According to r²SCAN, CaCuAu4Ga2 (#166) has a real permittivity ε′ at 633 nm of -14 and an Im(ε) at 633 nm of 16.
According to MACE-MPA-0 (machine-learned potential), ordered Si1.5Ge0.5C (#36) (+1% [100] uniaxial strain) has an atomic volume of 14 Å³ per atom.
At the r²SCAN level, Ca6ScS8 (Fm-3m) shows a plasma energy ħω_p of 1.43 eV, an rms band velocity at the Fermi level of 1.89 ×10⁵ m/s and a product of resistivity and mean free path of 47.8 ×10⁻¹⁶ Ω m².
At the PET-MAD-S 1.6 (machine-learned potential) level, Mg5ZnS2Te4 (#156) (under biaxial strain of +2.4% in the (0001) plane) shows a lowest Γ-point phonon frequency excluding acoustic modes (imaginary reported as negative) of 22.17 cm-1.
According to r2SCAN+DMFT on the frontier bands at 600 K, paramagnetic, CrTaO4 (I41md) has a long-lived μ_loc (DMFT, frontier bands) of 3 Bohr magnetons.
According to r²SCAN, Sr2MgPd2Zn (#72) has a Pd 4d orbital occupancy per atom of 9.7, an occupied Pd 4d band center relative to the Fermi level of -2.99 eV, a Zn 3d orbital occupancy per atom of 10 and an occupied Zn 3d band center relative to the Fermi level of -7.35 eV.
At the r2SCAN+rVV10 level, BaNi (R-3m) shows an orbital-resolved DOS at E_F for Ba 5d (eV⁻¹ per Ba atom) of 0.69 and an orbital-resolved DOS at E_F for Ni 3d (eV⁻¹ per Ni atom) of 0.37.
At the r²SCAN level, Y4Mg5 (#139) shows an atomic volume of 28 Å³ per atom.